compound; symmetry; method; remark; B/G; longitudinal sound velocity [km/s]; shear sound velocity [km/s]; average sound speed v_avg [km/s]; T_Debye [K]; theoretical minimum κL [W/m·K]
In2TiO3; Pnma, No. 62; r2SCAN+U; -; 1.91; 3.43; 1.90; 2.12; 241; 0.59
Zr3Ni8Cu; R3m, No. 160; r²SCAN; metallic, and in good metals electrons carry most of the heat; 2.23; 5.89; 3.12; 3.48; 440; 1.2
AgMo3O6(PO4)2; P2_1/m, No. 11; r2SCAN+U; -; 2.64; 4.70; 2.36; 2.64; 336; 0.95
La5YIn3; P63/mcm; r²SCAN; metallic, and in good metals electrons carry most of the heat; 2.15; 3.12; 1.67; 1.87; 175; 0.35
Y3ZrIr4; P4/mmm, No. 123; r²SCAN; metallic, and in good metals electrons carry most of the heat; 3.05; 4.25; 2.03; 2.28; 253; 0.64
Zr4NbTe4; I4/m; r²SCAN; metallic, and in good metals electrons carry most of the heat; 2.76; 3.77; 1.86; 2.09; 213; 0.49
Remeika phase Sm3Rh4Sn13; -; r²SCAN; metallic, and in good metals electrons carry most of the heat; 1.95; 4.24; 2.34; 2.61; 274; 0.62
Co4Ga3Sn; R-3m, No. 166; r²SCAN; metallic, and in good metals electrons carry most of the heat; 2.23; 5.33; 2.82; 3.15; 404; 1.1
langbeinite-type Cs2Mg2W3O12; -; r²SCAN; -; 1.43; 3.94; 2.37; 2.62; 303; 0.73
ordered SrTe0.25S0.75; R-3m, No. 166; r2SCAN+rVV10; -; 1.52; 4.76; 2.82; 3.12; 301; 0.61
TaWCo6; P-6m2, No. 187; r²SCAN; metallic, and in good metals electrons carry most of the heat; 1.97; 5.51; 3.03; 3.38; 443; 1.2
V4WPt5; P4/mmm, No. 123; r²SCAN; metallic, and in good metals electrons carry most of the heat; 1.62; 5.09; 2.96; 3.28; 401; 1.0
K2Mg2Si2O7; P-31m, No. 162; r²SCAN; -; 1.52; 8.32; 4.93; 5.46; 723; 2.0
Rh3Zn2Ge; Cmmm; r²SCAN; metallic, and in good metals electrons carry most of the heat; 2.41; 5.47; 2.83; 3.17; 397; 1.1
Sr2Zn3Ga; Cm; r²SCAN; metallic, and in good metals electrons carry most of the heat; 1.73; 3.69; 2.11; 2.34; 243; 0.53
V5Ga; Cmmm, No. 65; r²SCAN; metallic, and in good metals electrons carry most of the heat; 1.99; 6.10; 3.35; 3.73; 464; 1.2